DFT results

Crystal & Theory & VBO (NaO relative to MgMoN$_{2}$) [eV] & CBO (NaO relative to MgMoN$_{2}$) [eV] \\
\hline
P-62m NaO(0001) on P63/mmc MgMoN2(10-10) & r²SCAN+rVV10 with HSE06 band edges & -0.80 & 1.90 \\